Simulation summary

Y$_{2}$IrPt$_{3}$Ga$_{4}$ intermetallic (P-4m2, no. 115), Ir-193 Mossbauer data; r²SCAN; δ$_{IS}$ (Ir, rel. to Ir metal): -0.34 mm/s
TiCoIrAl (F-43m), 193Ir Mössbauer spectrum; r²SCAN; δ$_{IS}$ (Ir, rel. to Ir metal): 1.29 mm/s
LaYIr$_{2}$B$_{2}$N$_{2}$ (P4mm, no. 99), Ir-193 Mossbauer data; r²SCAN; δ$_{IS}$ (Ir, rel. to Ir metal): 0.74 mm/s
La3IrZn3 (C2/m), 193Ir Mössbauer spectrum; r²SCAN; δ$_{IS}$ (Ir, rel. to Ir metal): 1.76 mm/s
CsCl-type YbIr, Ir-193 Mossbauer data; r²SCAN; δ$_{IS}$ (Ir, rel. to Ir metal): 1.08 mm/s; quadrupole splitting (QS) at the Ir site: 0.00 mm/s
Sr$_{3}$IrIn$_{3}$ intermetallic (C2/m, no. 12), Ir-193 Mossbauer data; r²SCAN; δ$_{IS}$ (Ir, rel. to Ir metal): 0.59 mm/s
magnesium nickel iridium arsenide Mg$_{2}$NiIrAs$_{2}$ (Ibam, no. 72), Ir-193 Mossbauer data; r²SCAN; δ$_{IS}$ (Ir, rel. to Ir metal): -1.12 mm/s
TiFeIr2 (P4/mmm), 193Ir Mössbauer spectrum; r²SCAN; δ$_{IS}$ (Ir, rel. to Ir metal): 0.92 mm/s